Task: estimate the r²SCAN+rVV10 result for orthorhombic ZrO2(210)/hexagonal WC(11-20) (remark: an idealized interface; this method failed its lab check).
Answer: static (relaxed-ion) inverse interfacial capacitance 1.0 m²/F and extra SiO₂-equivalent thickness with electronic and lattice screening 0.4 Å

Q: What does r²SCAN+rVV10 give for tetragonal HfSiO4(101)/cubic Nb(110) (remark: an idealized interface; this method failed its lab check)?
A: The static (relaxed-ion) inverse interfacial capacitance is 0.0 m²/F and the extra SiO₂-equivalent thickness with electronic and lattice screening is 0.0 Å.